Q: What does LDA give for Rh2O3(II)-type ferric oxide (remark: other calculations of this phase find no net moment)?
A: The net moment per formula unit is 6.47 μB.

Task: estimate the PBE+U result for monoclinic Eu₂Cr₂MoSi₄ in P2₁/c, no. 14 (remark: another spin order may be lower).
Answer: net moment per formula unit 10.02 μB

Q: What does LDA give for tetragonal Mn₂FePt₉ in P4/mmm, no. 123?
A: The net moment per formula unit is 12.79 μB.

Task: estimate the WC result for CsCuBr3 in P63/mmc (remark: another spin order may be lower).
Answer: net moment per formula unit 0.50 μB